First-principles data

| formula | space group | system | theory | result |
|---|---|---|---|---|
| BaBiO3 | Pm-3m | (210) surface, ending in O (out of BiO2) over BaO and, on the other side, ending in BiO (out of BiO2) over BaO | r2SCAN meta-GGA | mean surface energy 0.58 J/m²; mean tensile surface stress averaged over directions 1.2 N/m |
| AlInN2(100) [Pmc2_1] [wurtzite (11-20)]/CoAsS(010) [Pca2_1] heterojunction | - | - | r²SCAN+rVV10 with HSE06 band edges | valence offset (film less substrate) -0.83 eV; conduction offset (film less substrate) -0.10 eV |
| Ga3N2P(11-20) | P3m1 | film thickness 6.8 Å | HSE12 | calculated band gap 2.1 eV |
| Tl2Ti2O7 | C2/m | - | SCAN+rVV10 | mean electron mass 0.74 m_e |
| barium silver chromium sulfide (BaAg2CrS4) | I-42m | - | r2SCAN meta-GGA | hole mass (in the ab plane) 0.61 m_e; hole mass (along c) 2.1 m_e |
| ReCl6 | R-3 | - | r²SCAN+rVV10 | log moment slope with log volume -0.11; hydrostatic bulk modulus 17.9 GPa |
| cesium iron oxide (Cs4Fe2O5) | C2/c | - | r²SCAN+U | shear modulus 13.7 GPa; Young's modulus 36.3 GPa; Poisson ratio 0.33; density 4.83 g/cm³; hydrostatic bulk modulus 35.1 GPa; universal anisotropy index 1.8 |
| barium bismuth niobium oxide (Ba10Bi7Nb3O30) | P-1 | - | r²SCAN+rVV10 | energy of formation -2.5 eV/atom |
| copper cadmium gallium sulfide (CuCdGaS3) | I-42d | light: lamp, lifetime: 1, gap: HSE06, bands: semilocal | HSE06, with r²SCAN's spin-orbit correction | calculated band gap in the cell 1.89 eV |
| Ti2FeH2 | I4/mmm | - | HISS | elastic constant C33 327.4 GPa; elastic constant C44 124.0 GPa; Poisson's ratio (Hill average) 0.235; longitudinal speed of sound in a polycrystal 8.039 km/s; transverse speed of sound in a polycrystal 4.733 km/s; elastic Debye temperature 746.2 K |
| Ba3Co2O8 | R-3m | - | r²SCAN+U | shear modulus 34.1 GPa; Young's modulus 89.4 GPa; Poisson ratio 0.31; density 5.47 g/cm³; hydrostatic bulk modulus 77.7 GPa; universal anisotropy index 0.33 |
| CaPdCuGa | R3m | - | r2SCAN meta-GGA | field gradient Vzz (Ca) -3.33 ×10²¹ V/m²; field gradient's asymmetry (Ca) 0.00; quadrupole coupling size (Ca) 3.28 MHz; highest NQR line (Ca) 0.704 MHz; field gradient Vzz (Pd) 10.2 ×10²¹ V/m²; field gradient's asymmetry (Pd) 0.00 |